ScIrZn4 in F-43m, no. 216 | DFT-r2SCAN | Bader partial charge averaged over Sc sites 1.61 e | Bader partial charge averaged over Ir sites -1.37 e | Bader partial charge averaged over Zn sites -0.06 e
KSnSb in P63mc, no. 186 | r2SCAN+rVV10 | Bader partial charge averaged over K sites 0.76 e | Bader partial charge averaged over Sn sites -0.03 e | Bader partial charge averaged over Sb sites -0.73 e
Ca3Ga11 in Immm, no. 71 | DFT-r2SCAN | Bader partial charge averaged over Ca sites 1.36 e | Bader partial charge averaged over Ga sites -0.37 e
GdRuO4 in C2/c, no. 15 | DFT-r2SCAN | Bader partial charge averaged over Gd sites 2.22 e | Bader partial charge averaged over Ru sites 2.09 e | Bader partial charge averaged over O sites -1.08 e
Ta5NbRu6 in Immm, no. 71 | DFT-r2SCAN | Bader partial charge averaged over Ta sites 1.23 e | Bader partial charge averaged over Nb sites 0.86 e | Bader partial charge averaged over Ru sites -1.17 e
La3YAg4 in P4/mmm, no. 123 | DFT-r2SCAN | Bader partial charge averaged over La sites 1.30 e | Bader partial charge averaged over Y sites 1.61 e | Bader partial charge averaged over Ag sites -1.38 e
K2GeP2 in Ibam | r2SCAN+rVV10 | Bader partial charge averaged over K sites 0.78 e | Bader partial charge averaged over Ge sites 0.67 e | Bader partial charge averaged over P sites -1.12 e
CaSc5Bi6 in C2/m | r2SCAN+rVV10 | Bader partial charge averaged over Ca sites 1.36 e | Bader partial charge averaged over Sc sites 1.55 e | Bader partial charge averaged over Bi sites -1.52 e
NaAg2AcCl6 in R3, no. 146 | r2SCAN+rVV10 | Bader partial charge averaged over Na sites 0.89 e | Bader partial charge averaged over Ag sites 0.61 e | Bader partial charge averaged over Ac sites 2.27 e | Bader partial charge averaged over Cl sites -0.73 e
CuAl(SO4)2Cl·14H2O in P-1 | r2SCAN+U+rVV10 | Bader partial charge averaged over Cu sites 1.38 e | Bader partial charge averaged over Al sites 2.62 e | Bader partial charge averaged over H sites 0.65 e | Bader partial charge averaged over S sites 4.08 e | Bader partial charge averaged over Cl sites -0.74 e | Bader partial charge averaged over O sites -1.35 e
Fe5Sb(PO4)6 in P1, no. 1 | r2SCAN+U | Bader partial charge averaged over Fe sites 1.88 e | Bader partial charge averaged over Sb sites 3.25 e | Bader partial charge averaged over P sites 3.90 e | Bader partial charge averaged over O sites -1.50 e
LiDyZrS4 in Imma, no. 74 | DFT-r2SCAN | Bader partial charge averaged over Li sites 0.90 e | Bader partial charge averaged over Dy sites 1.96 e | Bader partial charge averaged over Zr sites 2.24 e | Bader partial charge averaged over S sites -1.28 e
Ba4SnTeBr2 in P2/m, no. 10 | r2SCAN+rVV10 | Bader partial charge averaged over Ba sites 1.32 e | Bader partial charge averaged over Sn sites -2.06 e | Bader partial charge averaged over Te sites -1.43 e | Bader partial charge averaged over Br sites -0.89 e
Ba2Ga3Ge in Fmmm, no. 69 | DFT-r2SCAN | Bader partial charge averaged over Ba sites 1.23 e | Bader partial charge averaged over Ga sites -0.49 e | Bader partial charge averaged over Ge sites -1.00 e
Y4GaCBi in Cmcm | DFT-r2SCAN | Bader partial charge averaged over Y sites 1.62 e | Bader partial charge averaged over Ga sites -2.25 e | Bader partial charge averaged over C sites -2.31 e | Bader partial charge averaged over Bi sites -1.93 e
C4H18N2O9P2 in P-1, no. 2 | r2SCAN+rVV10 | Bader partial charge averaged over C sites 0.41 e | Bader partial charge averaged over H sites 0.34 e | Bader partial charge averaged over P sites 3.86 e | Bader partial charge averaged over O sites -1.46 e | Bader partial charge averaged over N sites -1.17 e